DFT results

| Crystal | Symmetry | Functional | Remark | Result |
|---|---|---|---|---|
| trigonal Ti₆N | P3̄1m, #162 | MS-PBEl | - | cell volume V (Z = 1) 108.8 Å³ |
| orthorhombic AlLuO₃ | Cmcm, #63 | GGA-PBE | - | cell volume V 202.2 Å³; number of formula units Z 4 |
| Rb3LaP2S8 | P21 | r²SCAN+rVV10 | - | cell volume V (Z = 2) 756.3 Å³; volume per atom 27.01 Å³ |
| trigonal CoMnSeTe | P3m1, #156 | GGA-PBEsol | - | cell volume V 67.64 Å³; number of atoms in the cell 4; volume per atom 16.91 Å³ |
| rhombohedral NpY₃Rb₃O₈ | R3̄m, #166 | r²SCAN+U | - | cell volume V (hexagonal axes, 45 atoms) 831.6 Å³; volume per atom 18.48 Å³ |
| tetragonal SrTe₃ | P4̄2₁m, #113 | r²SCAN+rVV10 | - | cell volume V (Z = 2) 262.0 Å³ |
| Ge2Hf3SiN8 | Pm | GGA-PBEsol | - | cell volume V 195.3 Å³; number of formula units Z 1; volume per atom 13.95 Å³ |
| trigonal ZnBaO₂ | P3₁21, #152 | r²SCAN | - | cell volume V 201.5 Å³; number of formula units Z 3 |
| orthorhombic Ni₂La₃Ge₂ | Immm, #71 | r²SCAN | - | cell volume V (14 atoms) 331.9 Å³ |
| rhombohedral CeCaAs₂ | R3̄m, #166 | r²SCAN+rVV10 | - | cell volume V (hexagonal axes, Z = 3) 315.1 Å³; volume per atom 26.26 Å³ |
| NiAuAgIn2 | P3m1 | PET-OMat-S (machine-learned potential) | - | cell volume V 97.92 Å³; number of formula units Z 1 |
| tetragonal InZr₈ | I4/mmm, #139 | PET-OMat-S (machine-learned potential) | - | cell volume V (Z = 2) 414.6 Å³; volume per atom 23.03 Å³ |
| rhombohedral GeC | R3m, #160 | LAK | - | cell volume V (hexagonal axes, 54 atoms) 669.6 Å³ |
| stannite Cu2MnSnS4 | I-42m | GGA-PBE | - | cell volume V (Z = 2) 330.9 Å³ |
| orthorhombic TiBaO₃ | Amm2, #38 | rigid-ion Morse (force field) | doubtful | cell volume V (10 atoms) 128.3 Å³; volume per atom 12.83 Å³ |
| FeCoPt4 | P21/m | EAM (force field) | - | cell volume V (Z = 2) 162.5 Å³ |